First-principles data

DFT (r2SCAN) gives AgGeIO6 (P-31c) an Ag 4d orbital occupancy per atom of 9.9, a barycentre of the filled part of the Ag 4d band referenced to the valence band edge Ev of -1.06 eV, a Ge 4s orbital occupancy per atom of 0.6, a barycentre of the filled part of the Ge 4s band referenced to the valence band edge Ev of -9.33 eV, a Ge 4p orbital occupancy per atom of 0.9 and a barycentre of the filled part of the Ge 4p band referenced to the valence band edge Ev of -6.12 eV.